| Compound | Symmetry | Functional | Remark | Result |
|---|---|---|---|---|
| cubic GaNi$_{4}$V$_{4}$Si$_{3}$ | P$\bar{4}$3m, #215 | PBE | - | unit-cell volume (Z = 1) 166.7 Å³ |
| MnNiSn | P63/mmc | PET-OMat-S (machine-learned potential) | - | unit cell volume (Z = 2) 90.92 Å³ |
| elpasolite Cs2NaScF6 | Fm-3m | PBEsol | - | unit cell volume (40 atoms) 679.4 Å³ |
| rhombohedral SnGe$_{6}$C | R3m, #160 | GAM | - | volume of the unit cell (hexagonal axes, 24 atoms) 551.1 Å³ |
| trigonal Mg$_{2}$STe | P3m1, #156 | HSE06 | - | conventional cell volume 111.0 Å³; number of formula units Z 1; volume per atom 27.74 Å³ |
| tetragonal SnHfO$_{4}$ | P$\bar{4}$m2, #115 | revPBE | - | volume of the conventional unit cell (Z = 1) 71.55 Å³ |
| fluorite-type LaH$_{2}$ | - | PBE+D3 | - | cell volume V (Z = 4) 175.7 Å³ |
| fcc Ir | Fm-3m | PBEsol | - | unit cell volume (4 atoms) 56.33 Å³; volume per atom 14.08 Å³ |
| C13H16N2O5 | P-1 | r2SCAN+rVV10 | - | conventional cell volume 626.4 Å³; number of atoms in the cell 72 |
| trigonal BiInCsH | P3m1, #156 | LDA | - | unit cell volume 122.4 Å³; number of formula units Z 1; volume per atom 30.61 Å³ |
| tetragonal Ru$_{2}$TbB$_{2}$ | I4/mmm, #139 | HSEsol | - | volume of the conventional unit cell (Z = 2) 144.5 Å³; volume per atom 14.45 Å³ |
| cubic B$_{3}$AlN$_{4}$ | P$\bar{4}$3m, #215 | RPBE | - | unit cell volume 57.66 Å³; number of atoms in the cell 8 |
| Na3PSe3S | R3m | r2SCAN | - | volume of the unit cell (hexagonal axes) 570.0 Å³; number of atoms in the cell 24 |
| monoclinic Ti$_{4}$GeSi$_{7}$ | C2, #5 | PBEsol | - | unit-cell volume 335.9 Å³; number of formula units Z 2 |
| tetragonal ScMgNO | P4/mmm, #123 | PBEsol+D3(BJ)-ATM | - | volume of the unit cell 41.02 Å³; number of formula units Z 1 |
| monoclinic SnCoF$_{4}$ | P2$_{1}$/c, #14 | r2SCAN+U+rVV10 | - | volume of the conventional unit cell 342.7 Å³; number of atoms in the cell 24 |
| tetragonal SnNb$_{2}$Hf | P4$_{2}$/mmc, #131 | r2SCAN | - | unit-cell volume 157.0 Å³; number of atoms in the cell 8 |
| hexagonal Ni$_{3}$O | P6$_{3}$22, #182 | PBE | doubtful | volume of the conventional unit cell (8 atoms) 84.95 Å³ |
| cubic IrSrBa$_{2}$O$_{6}$ | Fm$\bar{3}$m, #225 | PBEsol | not the ground state | volume of the unit cell 619.6 Å³; number of atoms in the cell 40 |
| monoclinic IrSi$_{3}$As$_{3}$ | Cm, #8 | r2SCAN | - | cell volume V 259.6 Å³; number of formula units Z 2; volume per atom 18.54 Å³ |
| cubic InPdLi$_{2}$ | F$\bar{4}$3m, #216 | r2SCAN | - | unit cell volume 256.8 Å³; number of atoms in the cell 16 |
| trigonal Ga$_{4}$N$_{3}$P | P3m1, #156 | r2SCAN | - | unit cell volume (8 atoms) 106.6 Å³ |
| cubic Mo$_{5}$Ta$_{3}$ | Im$\bar{3}$m, #229 | LDA | - | cell volume 251.6 Å³; number of atoms in the cell 16; volume per atom 15.72 Å³ |
| tetragonal Al$_{2}$MoTi$_{3}$ | P4/mmm, #123 | PBEsol | - | conventional cell volume (6 atoms) 94.45 Å³ |